KRbTe [F-43m] by PET-OMAD-S (machine-learned potential) → average linear thermal expansion coefficient at 300 K 28.57 ppm/K, thermodynamic Grüneisen parameter γ_th at 300 K 1.224, isobaric heat capacity C_p at T = 300 K 76.26 J/(mol K), entropy at 298.15 K 156.24 J/(mol K)